DFT results

With DFT-r2SCAN, we obtain for B2 PdIn a mean vibrational wavenumber of the Pd sublattice of 87 cm⁻¹ and a mean vibrational wavenumber of the In sublattice of 119 cm⁻¹. Calculations on Ba3 Cu2 O5 S2 Sc2 [No. 139] with DFT-r2SCAN yield a mean vibrational wavenumber of the Ba sublattice of 104 cm⁻¹, a mean vibrational wavenumber of the Cu sublattice of 80 cm⁻¹, a mean vibrational wavenumber of the Sc sublattice of 302 cm⁻¹, a mean vibrational wavenumber of the O sublattice of 359 cm⁻¹ and a mean vibrational wavenumber of the S sublattice of 206 cm⁻¹. With r²SCAN+rVV10, we obtain for Ba2 Mn1 Se3 [No. 62] a mean vibrational wavenumber of the Ba sublattice of 87 cm⁻¹, a mean vibrational wavenumber of the Mn sublattice of 165 cm⁻¹ and a mean vibrational wavenumber of the Se sublattice of 124 cm⁻¹. Calculations on O5 P2 [No. 43] with DFT-r2SCAN yield a mean vibrational wavenumber of the P sublattice of 631 cm⁻¹ and a mean vibrational wavenumber of the O sublattice of 544 cm⁻¹. With r²SCAN+rVV10, we obtain for Mo2 Se3 Te1 [No. 156] a mean vibrational wavenumber of the Mo sublattice of 223 cm⁻¹, a mean vibrational wavenumber of the Te sublattice of 144 cm⁻¹ and a mean vibrational wavenumber of the Se sublattice of 186 cm⁻¹. Calculations on Mg4 S1 Se2 Te1 [No. 115] with r²SCAN+rVV10 yield a mean vibrational wavenumber of the Mg sublattice of 246 cm⁻¹, a mean vibrational wavenumber of the Te sublattice of 98 cm⁻¹, a mean vibrational wavenumber of the Se sublattice of 134 cm⁻¹ and a mean vibrational wavenumber of the S sublattice of 228 cm⁻¹. With r²SCAN+U, we obtain for CaCu3Fe2Sb2O12 [Pn-3] a mean vibrational wavenumber of the Ca sublattice of 176 cm⁻¹, a mean vibrational wavenumber of the Cu sublattice of 215 cm⁻¹, a mean vibrational wavenumber of the Fe sublattice of 246 cm⁻¹, a mean vibrational wavenumber of the Sb sublattice of 241 cm⁻¹ and a mean vibrational wavenumber of the O sublattice of 447 cm⁻¹. With DFT-r2SCAN, we obtain for Lu(CH₃ON)₂(HCO₂)₃ [No. 5] a mean vibrational wavenumber of the N sublattice of 645 cm⁻¹, a mean vibrational wavenumber of the H sublattice of 1670 cm⁻¹, a mean vibrational wavenumber of the Lu sublattice of 127 cm⁻¹, a mean vibrational wavenumber of the C sublattice of 912 cm⁻¹ and a mean vibrational wavenumber of the O sublattice of 480 cm⁻¹. With r²SCAN+rVV10, we obtain for Al1 Ba2 In1 Se5 [No. 36] a mean vibrational wavenumber of the Ba sublattice of 88 cm⁻¹, a mean vibrational wavenumber of the In sublattice of 107 cm⁻¹, a mean vibrational wavenumber of the Al sublattice of 297 cm⁻¹ and a mean vibrational wavenumber of the Se sublattice of 129 cm⁻¹. Calculations on Co1 Cu2 O5 Si1 [No. 12] with r²SCAN+U yield a mean vibrational wavenumber of the Cu sublattice of 203 cm⁻¹, a mean vibrational wavenumber of the Co sublattice of 191 cm⁻¹, a mean vibrational wavenumber of the Si sublattice of 572 cm⁻¹ and a mean vibrational wavenumber of the O sublattice of 481 cm⁻¹.